Within r2SCAN meta-GGA, Ti4C2As [Cmcm] is found to have an average imaginary part of the interband relative permittivity (800–2500 nm) of 35. HfRhAl5 [P4/mmm] was studied in r2SCAN meta-GGA, where its average imaginary part of the interband relative permittivity (800–2500 nm) equals 18. Within r2SCAN meta-GGA, CaGaAl2 [Pnma] is found to have an average imaginary part of the interband relative permittivity (800–2500 nm) of 24. Within r2SCAN meta-GGA, Sr4Pd4Si [P42/n] is found to have an average imaginary part of the interband relative permittivity (800–2500 nm) of 31. Zr3RhAl3Si2 [P-62m] was studied in r2SCAN meta-GGA, where its average imaginary part of the interband relative permittivity (800–2500 nm) equals 33. Pt2B [Pnma] was studied in r2SCAN meta-GGA, where its average imaginary part of the interband relative permittivity (800–2500 nm) equals 21. ScNi4P3 [P4/mmm] was studied in r2SCAN meta-GGA, where its average imaginary part of the interband relative permittivity (800–2500 nm) equals 18. CaPd9In2 [P4/mmm] was studied in r2SCAN meta-GGA, where its average imaginary part of the interband relative permittivity (800–2500 nm) equals 42. Within r2SCAN meta-GGA, La2PdPtSn4 [Amm2] is found to have an average imaginary part of the interband relative permittivity (800–2500 nm) of 26. Within r2SCAN meta-GGA, Ca2Cu3AuAs4 [P-4m2] is found to have an average imaginary part of the interband relative permittivity (800–2500 nm) of 20. Zr4NbC5 [I4/mmm] was studied in r2SCAN meta-GGA, where its average imaginary part of the interband relative permittivity (800–2500 nm) equals 12. Within r2SCAN meta-GGA, HfAuGa2 [P4/mmm] is found to have an average imaginary part of the interband relative permittivity (800–2500 nm) of 27. Within r2SCAN meta-GGA, La2Pd4InAs3 [P-4m2] is found to have an average imaginary part of the interband relative permittivity (800–2500 nm) of 30. Within r2SCAN+rVV10, SrYbCd2Bi4 [I4mm] is found to have an average imaginary part of the interband relative permittivity (800–2500 nm) of 19. Y4AlSi3 [Pmm2] was studied in r2SCAN meta-GGA, where its average imaginary part of the interband relative permittivity (800–2500 nm) equals 18. Within r2SCAN+rVV10, PuAuBi2 [P4/nmm] is found to have an average imaginary part of the interband relative permittivity (800–2500 nm) of 45. Within r2SCAN meta-GGA, Sc4MgIr2Ga [R-3m] is found to have an average imaginary part of the interband relative permittivity (800–2500 nm) of 32. Within r2SCAN meta-GGA, TaZn5 [Cmmm] is found to have an average imaginary part of the interband relative permittivity (800–2500 nm) of 21. ZrAsSe [P4/nmm] was studied in r2SCAN meta-GGA, where its average imaginary part of the interband relative permittivity (800–2500 nm) equals 9.1. Y3Rh4In [R-3m] was studied in r2SCAN meta-GGA, where its average imaginary part of the interband relative permittivity (800–2500 nm) equals 39. Within r2SCAN meta-GGA, La2Rh4Ga3 [Cmce] is found to have an average imaginary part of the interband relative permittivity (800–2500 nm) of 37. Within r2SCAN meta-GGA, HfTa2AlC2 [P6_3/mmc] is found to have an average imaginary part of the interband relative permittivity (800–2500 nm) of 20. Within r2SCAN meta-GGA, Y6GeAs2S3 [C2/m] is found to have an average imaginary part of the interband relative permittivity (800–2500 nm) of 1.9. RuIr3 [I4/mmm] was studied in r2SCAN meta-GGA, where its average imaginary part of the interband relative permittivity (800–2500 nm) equals 46.